First-principles data

Crystal & Symmetry & Theory & Unit cell volume [Å³] & Number of atoms in the cell \\
\hline
Ti$_3$HfC$_4$ & Cmmm & PBEsol & 168.3 & 16 \\